Calculated properties

Q: What does r2SCAN+rVV10 and r2SCAN give for ThRhSb (space group F-43m)?
A: The largest shear thickness coupling k2 is 0.8 %, the largest clamped film e31f is 0.38 C/m² and the largest harvesting figure is 0.63 GPa.

Q: What does r2SCAN+U and HSE06 give for Co3FeSe4 (space group Cm)?
A: The largest shear thickness coupling k2 is 3.7 %, the largest clamped film e31f is 0.23 C/m² and the largest harvesting figure is 0.66 GPa.

Q: What does DFT (r2SCAN) give for BaAl4S7 (space group Pmn21)?
A: The largest shear thickness coupling k2 is 2.1 %, the largest clamped film e31f is 0.34 C/m² and the largest harvesting figure is 1.0 GPa.

Q: What does r2SCAN+U and HSE06 give for BiMg2FeO6 (space group R3)?
A: The largest shear thickness coupling k2 is 2.1 %, the largest clamped film e31f is 0.53 C/m² and the largest harvesting figure is 2.1 GPa.

Task: estimate the DFT (r2SCAN) result for BiScS3 (space group R3c).
Answer: largest shear thickness coupling k2 8.3 %, largest clamped film e31f 1.12 C/m² and largest harvesting figure 3.1 GPa

Task: estimate the DFT (r2SCAN) result for BiZn2ScO6 (space group R3).
Answer: largest shear thickness coupling k2 2.7 %, largest clamped film e31f 0.82 C/m² and largest harvesting figure 2.9 GPa

Task: estimate the r2SCAN+rVV10 and r2SCAN result for Ga2SiTe (space group I-42d).
Answer: largest shear thickness coupling k2 1.7 %, largest clamped film e31f 0.33 C/m² and largest harvesting figure 0.9 GPa

Q: What does r2SCAN+rVV10 and r2SCAN give for Cu3NbTe2Se2 (space group Cmm2)?
A: The largest shear thickness coupling k2 is 1.0 %, the largest clamped film e31f is 0.17 C/m² and the largest harvesting figure is 0.38 GPa.